CdRhNiTl (F-43m) by rSCAN → mean density of states in a window of roughly ±0.2 eV centred on EF 0.621 states/eV per atom, avg. Fermi velocity vF 4.547 10⁵ m/s
rhombohedral FeGa(10-11) slab (R-3m, rhombohedral) by r2SCAN → E_surf 1.5 J/m²
cubic Cu7Zn16Zr6 (Fm-3m, cubic) by r2SCAN → Zr 4d electron count per atom (filled states) 3.5, mean energy of the filled zirconium 4d states measured from the Fermi level -1.71 eV, Cu 3d electron count per atom (filled states) 9.8, mean energy of the filled copper 3d states measured from the Fermi level -3.35 eV, Zn 3d electron count per atom (filled states) 10, mean energy of the filled zinc 3d states measured from the Fermi level -7.47 eV
monoclinic Br2Cl3F6Se (C2/m, monoclinic) by r2SCAN+rVV10 → N(EF) 0.11 per eV per atom
rhombohedral C2CaCdO6 (R-3, rhombohedral) by r2SCAN → density 3.81 g cm⁻³, E_compound − E_competing phases 0 meV/atom, cohesion energy 5.51 eV atom⁻¹
1T-platinum(IV) sulfide, Cl incorporated on the S sublattice (Cl(S)) by r2SCAN+rVV10 with HSE06 band edges → number of unpaired spins in charge state +1 0.00, number of unpaired spins in charge state 0 1
a-Zr2Al2O7, Ce incorporated on the Zr site (Ce(Zr)), site average, EF − EV = 0, elemental references: fcc Ce, omega-phase Zr by r2SCAN (remark: the same calculation in HSE06 failed its lab check; a learned potential made the glass) → formation energy E^f[X^q] at q = +1 0.63 eV, formation energy E^f[X^q] at q = 0 0.70 eV, formation energy E^f[X^q] at q = -1 3.25 eV
monoclinic CdCl6Pu (C2/m, monoclinic) by r2SCAN+rVV10 → magnetic moment at the Pu site 3.86 μ_B
Bi2O2Te (I4/mmm) by r2SCAN → Bi-site Vzz -11.4 ×10²¹ V/m², EFG asymmetry (Bi) 0.00, magnitude of e²qQ/h at the Bi site 116 MHz, highest nuclear quadrupole resonance frequency of bismuth 19.4 MHz, O-site Vzz -0.93 ×10²¹ V/m², EFG asymmetry (O) 0.00
trigonal KRhTe2 (P-3m1, trigonal) by r2SCAN + SOC → valence-band spin-splitting energy 0.00 meV, linear spin-splitting coefficient for holes 0.00 eV Å, conduction-band spin splitting 0.00 meV, coefficient α of the linear-in-k spin splitting in the conduction band 0.00 eV Å
orthorhombic PtSiZn (Pnma, orthorhombic) by r2SCAN → mean Bader atomic volume of platinum 21.6 Å³, mean Bader atomic volume of zinc 11.7 Å³, mean Bader atomic volume of silicon 11.2 Å³
monoclinic CrSiF6·4H2O (P2_1/c, monoclinic) by HSE06 → calculated minimum direct band gap 4.57 eV
V4W3Ru (Pmmm) by r2SCAN → DOS at the Fermi level (SOC included) 0.43 per eV per atom, binding energy per atom relative to free atoms (SOC included) 6.11 eV atom⁻¹
tetragonal Bi2O2Se (bismuth oxyselenide) (I4/mmm, tetragonal) by r2SCAN → wavenumber of the most intense infrared band 258 cm⁻¹, intensity of the strongest IR band 3427 km/mol, total infrared intensity 7281 km/mol, frequency of the highest polar LO mode 513 cm⁻¹
tetragonal C5Si4Ti (I-4m2, tetragonal) by r2SCAN → V/N 11 A^3/atom
tetragonal CSe2 (carbon diselenide) (P4_2/mnm, tetragonal), under 3 GPa pressure by optB88-vdW → lowest q = 0 optical phonon frequency ν_opt (minus sign if imaginary) 52.69 cm⁻¹
CdSnAsP (I212121), C on P's site by HSE06 → acceptor ionization energy (-/0) 0.03 eV, (-/0) defect level below the bottom of the conduction band 0.72 eV
triclinic Cl10RuY6 (P-1, triclinic) by r2SCAN+rVV10 → energy above the convex hull 23 meV/atom, cohesion energy 4.89 eV atom⁻¹, density 3.56 g cm⁻³
orthorhombic RhScSi2 (Pnma, orthorhombic) by r2SCAN → Sc 3d electron count per atom (filled states) 2.0, mean energy of the filled scandium 3d states measured from the Fermi level -2.65 eV, Rh 4d electron count per atom (filled states) 8.4, mean energy of the filled rhodium 4d states measured from the Fermi level -3.53 eV, Si 3p electron count per atom (filled states) 2.9, mean energy of the filled silicon 3p states measured from the Fermi level -4.21 eV
KLiThSe3 (Cmcm) by r2SCAN+rVV10 → average Bader charge of K 0.83 e, average Bader charge of Li 0.87 e, average Bader charge of Th 2.24 e, average Bader charge of Se -1.31 e
orthorhombic CsHSe (Ama2, orthorhombic) by HSE06 → calculated bandgap energy 3.8 eV
BaNi2N4 (Cmmm) by r2SCAN → plasma frequency 4.07 eV, √⟨v_F²⟩ 6.99 ×10⁵ m/s, product of electrical resistivity ρ and carrier mean free path λ 21.1 ×10⁻¹⁶ Ω m², minimum plasma frequency 1.17 eV, largest principal value of ωp 6.80 eV, resistivity × MFP along the best axis 7.60 ×10⁻¹⁶ Ω m²
tetragonal Hf2Pd9Sc (P4/mmm, tetragonal) by r2SCAN → Sc 3d electron count per atom (filled states) 1.7, mean energy of the filled scandium 3d states measured from the Fermi level -2.66 eV, Hf 5d electron count per atom (filled states) 2.7, mean energy of the filled hafnium 5d states measured from the Fermi level -3.30 eV, Pd 4d electron count per atom (filled states) 9.3, mean energy of the filled palladium 4d states measured from the Fermi level -3.15 eV
tetragonal In3Pt12Sn (P4/mmm, tetragonal), 119Sn Mössbauer spectrum by r2SCAN → Sn isomer shift relative to CaSnO3 or SnO2 1.45 mm/s, quadrupolar splitting for Sn -0.02 mm/s